Computed values

ThAuIn (#216) by DFT (r2SCAN) => unit cell volume (12 atoms) 327.7 Å³
Pd2Cu (#139) by MACE-MPA-0 (machine-learned potential) => unit cell volume (6 atoms) 86.33 Å³
FeCo7 (#47) by DFT (r2SCAN) => unit-cell volume 87.60 Å³, number of atoms in the cell 8
FrCsAgTlCl6 (#216) by DFT (PBEsol) => unit cell volume (40 atoms) 1154 Å³
Rb4Ag33 (#147) by r2SCAN+rVV10 => cell volume 907.2 Å³, number of formula units Z 1
ZnIn4P4Se (#160) by DFT (PBEsol) => unit cell volume (hexagonal axes, Z = 3) 746.6 Å³
Mg3MnFe4Mo4O16 (#8) by r2SCAN+U => volume of the conventional unit cell (56 atoms) 637.8 Å³
MgCd2Hg2Se5 (#44) by hybrid DFT (HSE06) => unit-cell volume (20 atoms) 573.0 Å³, volume per atom 28.65 Å³
SbB3O6 (#19) by r2SCAN+rVV10 => volume of the unit cell (40 atoms) 498.0 Å³
B1 indium(III) nitride by DFT (PBE) => unit-cell volume (Z = 4) 104.4 Å³
HfTi2VSi4 (#25) by DFT (PBE) => volume of the unit cell (Z = 1) 123.3 Å³
SnZnO2 (P4/mmm) by MACE-MPA-0 (machine-learned potential) => volume of the unit cell 55.22 Å³, number of atoms in the cell 4